DFT results

tetragonal SrTiInSi2 [P4/mbm, tetragonal]; DFT (r2SCAN); magnetic moment per formula unit 0.00 μB
triclinic P2S9 [P1, triclinic]; r²SCAN+D4; magnetic moment 0.00 μB per formula unit
B8 BaO; r²SCAN+rVV10; net moment 0.00 μB/formula unit
tetragonal TiTaO4 [I-4m2, tetragonal]; SCAN; magnetic moment 0.81 μB/formula unit
Ta2MnB2 [P4/mbm]; DFT (r2SCAN); total spin moment 0.00 μB/formula unit
NaCl-type UN; revTPSS; magnetic moment per formula unit 1.29 μB
rhombohedral Ni3Si4 [R-3m, rhombohedral]; DFT (r2SCAN); total magnetic moment 0.00 μB per formula unit
tetragonal Cu4BeSe4 [P-42m, tetragonal]; DFT (r2SCAN); magnetic moment per formula unit 0.00 μB
tetragonal Tl2MnSiSe4 [I-42m, tetragonal]; hybrid DFT (HSE06); net moment per formula unit 0.00 μB
monoclinic Cs2TeSeS [P2_1, monoclinic]; r²SCAN+rVV10; net magnetic moment 0.00 μB per formula unit
tetragonal TaMoN [P4/nmm, tetragonal]; DFT (r2SCAN); total spin moment 0.00 μB/formula unit
Gd2Ir5SnSi2 [P4/mbm]; DFT (r2SCAN); total magnetic moment 14.22 μB per formula unit
trigonal Ca2LaP2 [P-3m1, trigonal]; optB86b-vdW; total magnetic moment 0.00 μB/formula unit
Nd4O5Se [P-3m1]; DFT (r2SCAN) (remark: 4f moments left out); net moment per formula unit 0.00 μB
orthorhombic FePt5 [Cmmm, orthorhombic]; DFT (r2SCAN); net magnetic moment 5.24 μB/formula unit
monoclinic Li2VO3 [C2/c, monoclinic]; r²SCAN+U (remark: the magnetic order is undecided); total spin moment per formula unit 1.00 μB
monoclinic Nb2S5 [C2/m, monoclinic]; r²SCAN+rVV10; total magnetic moment per formula unit 0.00 μB
CuPd2F6 [P42/mnm]; r²SCAN+U; net magnetic moment 0.00 μB/formula unit
Cu2NiTeO6 [I212121]; r²SCAN+U; magnetic moment 1.0 μB per formula unit
Mg3Sc5N7 [R3m]; DFT (r2SCAN); magnetic moment 0.00 μB/formula unit
HgSe [Cmcm]; r²SCAN+D4; net magnetic moment 0.00 μB per formula unit
hexagonal LuPdTl [P-62m, hexagonal]; DFT (r2SCAN); net moment 0.00 μB per formula unit
tetragonal LaCoAs [I4_1md, tetragonal]; DFT (r2SCAN) (remark: another spin order may be lower); magnetic moment per formula unit 1.01 μB
rhombohedral Ge7Si [R3m, rhombohedral]; DFT (r2SCAN); net magnetic moment 0.00 μB per formula unit